{"formula": "NaGdNiH6", "sg": "F-43m", "xc": "r2SCAN meta-GGA", "unit cell volume [Å³]": 325.1, "number of atoms in the cell": 36}
{"formula": "Sc₂AsTe", "sg": "R3̄m, #166", "xc": "AM05", "unit cell volume (hexagonal axes) [Å³]": 266.5, "number of atoms in the cell": 12}
{"formula": "MgTiCu₄In₂", "sg": "P4/mmm, #123", "xc": "OFR2", "unit cell volume (Z = 1) [Å³]": 120.3}
{"formula": "WTaSi4", "sg": "Cmme", "xc": "PET-OMAD-S (machine-learned potential)", "unit cell volume [Å³]": 332.9, "number of formula units Z": 4, "volume per atom [Å³]": 13.87}
{"formula": "ReAlSi", "sg": "P4/nmm, #129", "xc": "HSE06 hybrid DFT", "unit cell volume (Z = 2) [Å³]": 80.52}
{"formula": "RbPbMn₂Cl₈", "sg": "P3̄, #147", "xc": "r2SCAN+U+rVV10", "unit cell volume (12 atoms) [Å³]": 338.4, "volume per atom [Å³]": 28.20}
{"formula": "SrSn₂", "sg": "Pnma, #62", "xc": "DFT (PBEsol)", "unit cell volume [Å³]": 738.1, "number of atoms in the cell": 24, "volume per atom [Å³]": 30.75}
{"formula": "hcp elemental thallium", "xc": "DFT (PBEsol)", "unit cell volume [Å³]": 56.85, "number of atoms in the cell": 2}
{"formula": "TiTaAlC", "sg": "P63mc", "xc": "HISS+SOC", "unit cell volume [Å³]": 110.1, "number of atoms in the cell": 8}
{"formula": "beta-As2Te3", "sg": "R-3m", "xc": "DFT-LDA", "unit cell volume (hexagonal axes) [Å³]": 395.4, "number of formula units Z": 3}
{"formula": "titanium monosilicide", "sg": "Cmmm, #65", "xc": "r2SCAN meta-GGA", "unit cell volume [Å³]": 57.58, "number of formula units Z": 2}
{"formula": "K₄SeSO₆", "sg": "P3m1, #156", "xc": "OFR2", "unit cell volume (Z = 1) [Å³]": 216.6, "volume per atom [Å³]": 18.05}